r2SCAN predicts that RbMnCoH6 (Imma) has a density of 3.86 g/cm³, an atomization energy per atom of 2.65 eV atom⁻¹ and a total density of states (TDOS) at E_F of 0.07 per eV per atom.

LDA gives a two-dimensional (2D) nanosheet of α-GeSe (Pnma) (N = 4 layers) (remark: doubtful) an energy of cleavage of 0.38 J m-2.